Simulation summary

BLYP+U gives Ti4C3O [Cmmm, orthorhombic] a cell volume V of 172.2 Å³ and a number of formula units Z of 2.